Computed values

PBEsol+D3(BJ) gives SrCu₄Ag [R3m] a near-Fermi-level density of states (DOS, window half-width ≈ 0.4 eV) of 0.433 states/eV per atom.
HSE06 predicts that Zn2AsBr [I-42d] has a theoretical min. direct gap of 2.30 eV and a theoretical Eg (with SOC) of 2.18 eV.
r2SCAN+rVV10 gives AlP₆N₁₁ [C2/m] a magnetization M of 0.00 μB/atom.
r2SCAN, against HSE06's band edges gives interstitial S in Bi14MoO24 [P1] a donor transition level below the conduction band minimum of 1.96 eV, a defect acceptor level above the valence band edge of 1.84 eV and a depth of the defect's deepest level from the nearer band edge of 1.84 eV.
r2SCAN gives Ca2BiF [P4/nmm] an energy above the hull (EAH) of 63 meV per atom, an energy of cohesion of 4.03 eV/atom, a crystallographic density Dx of 5.28 g/cm³ and a DFT+SOC formation energy of -2.181 eV/atom.
r2SCAN+U predicts that Ba₂YWO₆ [R3̄m] has a largest on-site spin moment (sphere-integrated) of 0.44 Bohr magnetons.
PET-MAD-S 1.6 (machine-learned potential) predicts that Be2Cd2STe3 [Pmm2] (on the lattice of Be2Hg2STe3) has a lowest zone-centre optic mode frequency (negative when imaginary) of 30.23 cm-1.
r2SCAN gives B₆P [R3̄m] a B 2p orbital occupancy per atom of 2.4, a VBM-referenced center of mass of the occupied B 2p partial DOS of -4.48 eV, a P 3p orbital occupancy per atom of 3.1 and a VBM-referenced center of mass of the occupied P 3p partial DOS of -4.03 eV.
r2SCAN predicts that Y₂ScCu₄Ge₄ [Immm] has a bare Drude plasma energy of 3.19 eV, a minimum Drude plasma frequency over polarization directions of 2.43 eV, a lowest bulk plasmon energy of 15.73 eV, a fraction of incident sunlight absorbed by an opaque specimen of 50 %, a fraction of daylight transmitted by a 10-nm-thick film of 26 % and a width of the energy range where the principal components of Re ε differ in sign of 0.00 eV.
r2SCAN gives Hf₂ZrN [Cmmm] a ρ(300 K) of 25.0 uOhm cm.
PET-MAD-S 1.6 (machine-learned potential) predicts that Sr₂SbSnAs [P2₁/m] has a formation energy of -0.95 eV/atom.
rVV10 predicts that VMoNbS₆ [Cm] (biaxially strained by -1% in the (001) plane) has a V/N of 18.3 A^3/atom.